* Ta2O3Br3 (space group Pmmm), gap: G0W0: G0W0@r2SCAN theoretical minimum direct G0W0 band gap without excitonic effects 2.42 eV